HSE06 predicts that Y16C7OS8 in P-1 (no spin) has a density of 4.96 g/cm³. r2SCAN+rVV10 gives K$_{3}$Sb$_{2}$Se$_{6}$U in C2/m, monoclinic a hole mass (along b) of 30 m_e and a hole mass (along a) of 36 m_e.